Formula  Symmetry  Theory  Result
rock-salt germanium monosulfide  -  LDA  volume of the unit cell (8 atoms) 149.8 Å³
YCo2GaC  Cmcm, no. 63  r²SCAN  unit-cell volume 273.2 Å³; number of formula units Z 4; volume per atom 13.66 Å³
La2GeI2  P-3m1  rev-vdW-DF2  volume of the conventional unit cell (Z = 1) 186.3 Å³
W2MoS4Se2  Cm, no. 8  GFN1-xTB (tight binding)  cell volume V 318.6 Å³; number of atoms in the cell 18
Cu2Ge2MoTe5  P1, no. 1  r²SCAN+rVV10  volume of the conventional unit cell (80 atoms) 2081 Å³
C5H4CoNO3P  P2_1/c, no. 14  r²SCAN+rVV10  conventional cell volume 630.6 Å³; number of formula units Z 4; volume per atom 10.51 Å³
Cu3(NH3)4Br4  I4/m, no. 87  HSE06  unit cell volume (Z = 2) 635.3 Å³; volume per atom 13.81 Å³
β-HGaO2  -  PBEsol  conventional cell volume (8 atoms) 62.73 Å³
HfPd2Cu  I4/mmm  BEEF-vdW  unit cell volume 127.0 Å³; number of formula units Z 2
PbAl2O4 (lead aluminate)  Cm, no. 8  PBE  cell volume 396.5 Å³; number of atoms in the cell 28
Al15Sn8WO32  P1, no. 1  r²SCAN  conventional cell volume (Z = 1) 800.2 Å³; volume per atom 14.29 Å³
VNiSi  P-62m, no. 189  r²SCAN  volume of the unit cell 109.7 Å³; number of formula units Z 3